Calculated properties

| Formula | Space group | Functional | Result |
|---|---|---|---|
| Sn3PbSe4 | Pm-3m | DFT-PBEsol | unit cell volume (Z = 1) 214.3 Å³ |
| HgAsP | I2_12_12_1 | DFT-r2SCAN | unit cell volume (Z = 4) 290.3 Å³ |
| Li2SnGeSe2S2 | Cm | DFT-PBEsol | unit cell volume 349.5 Å³; number of formula units Z 2 |
| Nb3ZnN | Cmcm | DFT-r2SCAN | unit cell volume (Z = 4) 288.8 Å³; volume per atom 14.44 Å³ |
| ZrWSn2Se6S2 | C2/m | DFT-PBEsol | unit cell volume 589.1 Å³; number of formula units Z 2; volume per atom 24.55 Å³ |
| marcasite-type RuSb2 | Pnnm | SCAN | unit cell volume 126.8 Å³; number of formula units Z 2 |
| Al5P2As3 | C2 | DFT-r2SCAN | unit cell volume 438.2 Å³; number of atoms in the cell 20 |
| ScHf2Rh4Zn | R-3m | MACE-MPA-0 (machine-learned potential) | unit cell volume (hexagonal axes, Z = 3) 388.3 Å³ |
| SrCuAl2Si | C2 | r²SCAN+D3(BJ)-ATM | unit cell volume (10 atoms) 191.0 Å³ |
| Ru2Rh2Co5 | Imm2 | DFT-PBEsol | unit cell volume 210.3 Å³; number of formula units Z 2 |
| BaCr2VO6 | Cmc2_1 | r²SCAN+U | unit cell volume (Z = 4) 562.0 Å³; volume per atom 14.05 Å³ |
| Cs2H2SeS | Pm | DFT (LDA) | unit cell volume (Z = 1) 170.5 Å³ |
| Al | - | DFT-PBEsol | unit cell volume 64.62 Å³; number of atoms in the cell 4 |
| Na2Sr6BiSbO12 | R-3 | DFT-PBE | unit cell volume (hexagonal axes) 1016 Å³; number of atoms in the cell 66 |
| MoAlSi | P3112 | DFT-r2SCAN | unit cell volume 127.7 Å³; number of atoms in the cell 9; volume per atom 14.19 Å³ |
| CaIn3 | Pm-3m | PET-MAD-S 1.6 (machine-learned potential) | unit cell volume 102.2 Å³; number of atoms in the cell 4 |
| La2MnN4 | Pnma | DFT-r2SCAN | unit cell volume 401.5 Å³; number of atoms in the cell 28 |
| Sn2GeSiSe8 | Pmmm | DFT-PBE | unit cell volume 313.8 Å³; number of atoms in the cell 12 |
| K2TiN2 | P-3m1 | DFT-HSE06 | unit cell volume 92.47 Å³; number of formula units Z 1 |
| Nb3Co3GeSi2 | P-6 | AM05 | unit cell volume (9 atoms) 120.2 Å³; volume per atom 13.35 Å³ |
| TlCr2RuO8 | C2/m | DFT-r2SCAN | unit cell volume 369.8 Å³; number of atoms in the cell 24 |
| ordered Hf0.75Ti0.25O2 | C222 | SevenNet-l3i5 (machine-learned potential) | unit cell volume (24 atoms) 325.2 Å³ |
| Mg3V2O5 | C2/m | r²SCANh | unit cell volume (Z = 2) 190.2 Å³ |
| ordered Cd0.75Hg0.25S | R3m | DFT-r2SCAN | unit cell volume (hexagonal axes, 24 atoms) 613.1 Å³ |
| antifluorite Na2Se | Fm-3m | DFT-r2SCAN | unit cell volume (Z = 4) 311.6 Å³; volume per atom 25.96 Å³ |
| ZrGeO4 | C2/m | PET-OMat-S+D3(BJ) (machine-learned potential) | unit cell volume (Z = 4) 315.9 Å³; volume per atom 13.16 Å³ |
| M'-LuTaO4 | P2/c | DFT (LDA) | unit cell volume (12 atoms) 136.1 Å³; volume per atom 11.34 Å³ |
| Co2RhNiP2 | P-62m | SevenNet-l3i5 (machine-learned potential) | unit cell volume 208.8 Å³; number of atoms in the cell 18 |
| Cu2O | Imma | DFT-r2SCAN | unit cell volume (Z = 4) 156.0 Å³; volume per atom 13.00 Å³ |
| Sb2Te3 | R-3c | PET-OMAD-S (machine-learned potential) | unit cell volume (hexagonal axes) 1047 Å³; number of atoms in the cell 30 |
| Sc2BiTe | C2/m | DFT-HSE06 | unit cell volume 208.0 Å³; number of atoms in the cell 8 |
| B3 ZnO | - | PBEsol+D3 | unit cell volume 93.58 Å³; number of formula units Z 4; volume per atom 11.70 Å³ |